Computed values

trigonal ordered Sr0.5Ca0.5OHCl (space group P3m1) / r2SCAN / atomic volume 17.2 Å³/atom
Y4RhSn8 (space group Pmm2) / r2SCAN / atomic volume 25.4 Å³/atom